First-principles data

Crystal; Symmetry; Functional; Result
CaYCuZn; F-43m; r2SCAN; "imaginary dielectric function ε2 (interband only) at 0.5 eV 85; imaginary dielectric function ε2 (interband only) at 0.75 eV 36; imaginary dielectric function ε2 (interband only) at 1 eV 13; imaginary dielectric function ε2 (interband only) at 1.25 eV 7.7; imaginary dielectric function ε2 (interband only) at 1.5 eV 6.4; imaginary dielectric function ε2 (interband only) at 2 eV 5.0"
rock-salt terbium monophosphide; -; r2SCAN; "imaginary dielectric function ε2 (interband only) at 3 eV 8.7; imaginary dielectric function ε2 (interband only) at 5 eV 8.6"
L12 triuranium silicide; -; r2SCAN; "imaginary dielectric function ε2 (interband only) at 3 eV 23; imaginary dielectric function ε2 (interband only) at 5 eV 11"
Mg2PtSi2; No. 12; r2SCAN; "imaginary dielectric function ε2 (interband only) at 3 eV 18; imaginary dielectric function ε2 (interband only) at 5 eV 7.4"
GaNiRuZn; No. 47; r2SCAN; "imaginary dielectric function ε2 (interband only) at 3 eV 11; imaginary dielectric function ε2 (interband only) at 5 eV 6.6"
Ag2Cl9K3Pb; No. 164; r2SCAN+rVV10; "imaginary dielectric function ε2 (interband only) at 3 eV 0.51; imaginary dielectric function ε2 (interband only) at 5 eV 1.5"
In3Sr; No. 63; r2SCAN; "imaginary dielectric function ε2 (interband only) at 3 eV 13; imaginary dielectric function ε2 (interband only) at 5 eV 3.2"
P4SeY5; No. 12; r2SCAN; "imaginary dielectric function ε2 (interband only) at 3 eV 8.7; imaginary dielectric function ε2 (interband only) at 5 eV 8.4"
In3Sb; No. 194; r2SCAN+rVV10; "imaginary dielectric function ε2 (interband only) at 0.5 eV 116; imaginary dielectric function ε2 (interband only) at 0.75 eV 135; imaginary dielectric function ε2 (interband only) at 1 eV 125; imaginary dielectric function ε2 (interband only) at 1.25 eV 94; imaginary dielectric function ε2 (interband only) at 1.5 eV 63; imaginary dielectric function ε2 (interband only) at 2 eV 34"
Y2MgRh2; Immm; r2SCAN; "imaginary dielectric function ε2 (interband only) at 3 eV 17; imaginary dielectric function ε2 (interband only) at 5 eV 7.1"
La8PdSn2; No. 12; r2SCAN; "imaginary dielectric function ε2 (interband only) at 0.5 eV 77; imaginary dielectric function ε2 (interband only) at 0.75 eV 55; imaginary dielectric function ε2 (interband only) at 1 eV 42; imaginary dielectric function ε2 (interband only) at 1.25 eV 33; imaginary dielectric function ε2 (interband only) at 1.5 eV 26; imaginary dielectric function ε2 (interband only) at 2 eV 19"
Ca2NiSi; No. 160; r2SCAN+rVV10; "imaginary dielectric function ε2 (interband only) at 0.5 eV 93; imaginary dielectric function ε2 (interband only) at 0.75 eV 24; imaginary dielectric function ε2 (interband only) at 1 eV 22; imaginary dielectric function ε2 (interband only) at 1.25 eV 9.2; imaginary dielectric function ε2 (interband only) at 1.5 eV 8.5; imaginary dielectric function ε2 (interband only) at 2 eV 8.0"
Ir2ScY; No. 123; r2SCAN; "imaginary dielectric function ε2 (interband only) at 3 eV 7.8; imaginary dielectric function ε2 (interband only) at 5 eV 15"
BaMgBiSb; I4/mmm; r2SCAN+rVV10; "imaginary dielectric function ε2 (interband only) at 0.5 eV 6.5; imaginary dielectric function ε2 (interband only) at 0.75 eV 5.0; imaginary dielectric function ε2 (interband only) at 1 eV 2.4; imaginary dielectric function ε2 (interband only) at 1.25 eV 1.8; imaginary dielectric function ε2 (interband only) at 1.5 eV 1.6; imaginary dielectric function ε2 (interband only) at 2 eV 2.6"
Mg3Ag6Ga2; C2/m; r2SCAN; "imaginary dielectric function ε2 (interband only) at 3 eV 7.9; imaginary dielectric function ε2 (interband only) at 5 eV 2.7"
SmNiGe2; Cmcm; r2SCAN; "imaginary dielectric function ε2 (interband only) at 3 eV 13; imaginary dielectric function ε2 (interband only) at 5 eV 11"
LaYNi2Ga2; P-3m1; r2SCAN; "imaginary dielectric function ε2 (interband only) at 0.5 eV 70; imaginary dielectric function ε2 (interband only) at 0.75 eV 45; imaginary dielectric function ε2 (interband only) at 1 eV 31; imaginary dielectric function ε2 (interband only) at 1.25 eV 20; imaginary dielectric function ε2 (interband only) at 1.5 eV 18; imaginary dielectric function ε2 (interband only) at 2 eV 13"
TiZn16; No. 63; r2SCAN; "imaginary dielectric function ε2 (interband only) at 3 eV 21; imaginary dielectric function ε2 (interband only) at 5 eV 3.5"
LaAgAl6; P4/mmm; r2SCAN; "imaginary dielectric function ε2 (interband only) at 3 eV 22; imaginary dielectric function ε2 (interband only) at 5 eV 5.0"
Ga6Mg2Sr; No. 71; r2SCAN; "imaginary dielectric function ε2 (interband only) at 3 eV 20; imaginary dielectric function ε2 (interband only) at 5 eV 4.5"
LaSe3; No. 63; r2SCAN+rVV10; "imaginary dielectric function ε2 (interband only) at 0.5 eV 31; imaginary dielectric function ε2 (interband only) at 0.75 eV 13; imaginary dielectric function ε2 (interband only) at 1 eV 5.7; imaginary dielectric function ε2 (interband only) at 1.25 eV 3.3; imaginary dielectric function ε2 (interband only) at 1.5 eV 2.2; imaginary dielectric function ε2 (interband only) at 2 eV 1.2"
Cu2Hf2Sn; No. 127; r2SCAN; "imaginary dielectric function ε2 (interband only) at 3 eV 13; imaginary dielectric function ε2 (interband only) at 5 eV 9.9"
AlB2-type lutetium diboride; No. 191; r2SCAN; "imaginary dielectric function ε2 (interband only) at 3 eV 7.4; imaginary dielectric function ε2 (interband only) at 5 eV 6.6"
Co3InB; Pm-3m; r2SCAN; "imaginary dielectric function ε2 (interband only) at 0.5 eV 25; imaginary dielectric function ε2 (interband only) at 0.75 eV 29; imaginary dielectric function ε2 (interband only) at 1 eV 42; imaginary dielectric function ε2 (interband only) at 1.25 eV 44; imaginary dielectric function ε2 (interband only) at 1.5 eV 35; imaginary dielectric function ε2 (interband only) at 2 eV 16"